First-principles data

formula, symmetry, method, result
Ba6Sc2Ti4O17, P63/mmc, DFT-HSE06, unit cell volume 852.0 Å³; number of formula units Z 2
body-centered cubic V, -, DFT-r2SCAN, unit cell volume 26.52 Å³; number of atoms in the cell 2
LiPbH3, Pm-3m, DFT-PBE, unit cell volume 56.28 Å³; number of atoms in the cell 5
Sn3Si4C3, R3m, PET-OMat-S (machine-learned potential), unit cell volume (hexagonal axes) 542.7 Å³; number of atoms in the cell 30
LaPdAgGa2, I-4m2, SevenNet-l3i5 (machine-learned potential), unit cell volume (10 atoms) 207.2 Å³
LiFe2Si, Fm-3m, DFT-PBEsol, unit cell volume 164.6 Å³; number of atoms in the cell 16; volume per atom 10.29 Å³
CoFe, Cmmm, DFT-PBEsol, unit cell volume (Z = 2) 43.54 Å³
NaSrRhSi, P4/nmm, r2SCAN+rVV10, unit cell volume (Z = 2) 222.0 Å³
TiTaRu2, P4/mmm, DFT-PBEsol, unit cell volume 59.11 Å³; number of atoms in the cell 4; volume per atom 14.78 Å³
Ba2ZnCd3O6, C2, MACE-MPA-0 (machine-learned potential), unit cell volume (24 atoms) 387.1 Å³; volume per atom 16.13 Å³
LaGa, P21/m, MACE-MPA-0 (machine-learned potential), unit cell volume 111.6 Å³; number of formula units Z 2; volume per atom 27.89 Å³
Cu8Sn, I4/mmm, DFT (LDA), unit cell volume 214.8 Å³; number of formula units Z 2; volume per atom 11.93 Å³